First-principles data

Formula & Symmetry & Functional & Result & observed \\
\hline
PdHfTe2 & P2_1/c & r2SCAN+rVV10 & average volume per atom 26.9 Å³ per atom & - \\
half-Heusler MnNiSb & F-43m & r2SCAN+D4 & magnetization M 1.35 Bohr magnetons per atom & saturation moment per atom 1.33 μB (C1_b half-Heusler) \\
Y2ZrNbN4 & P2/m & r2SCAN meta-GGA & plasma frequency ω_p 5.18 eV; root mean square (RMS) electron velocity on the Fermi surface 6.32 ×10⁵ m/s; bulk resistivity × electron mean free path 12.2 ×10⁻¹⁶ Ω m²; smallest principal plasma frequency 4.71 eV; maximum Drude plasma frequency 5.41 eV; best-axis ρλ 11.1 ×10⁻¹⁶ Ω m² & - \\
WPt9Ga2 & P4/mmm & r2SCAN meta-GGA & CIE L* 83; redness (a*) -1; b* 0.00; C*_ab 1 & - \\